crystal  symmetry  method  result
TiMoS2Te2  P3m1  r2SCAN+D3(BJ)  unit cell volume 133.7 Å³; number of formula units Z 1
K2HgPbO4  P2/m  PBEsol  unit cell volume (Z = 1) 126.1 Å³; volume per atom 15.76 Å³
Hf3Cu  P4/mmm  r²SCAN  unit cell volume 77.76 Å³; number of formula units Z 1
Pt10SnGe  P-1  vdW-DF3-opt2  unit cell volume 188.4 Å³; number of formula units Z 1
olivine-type Mg2SiS4  Pnma  r²SCAN  unit cell volume 558.0 Å³; number of atoms in the cell 28
Ti3Ru3BP2  P-62m  PBEsol  unit cell volume 114.0 Å³; number of formula units Z 1; volume per atom 12.66 Å³
lead hexafluorozirconate  Cmme  r²SCAN  unit cell volume (32 atoms) 451.8 Å³
Zr2AgAl  Pmmm  r²SCAN  unit cell volume 77.90 Å³; number of formula units Z 1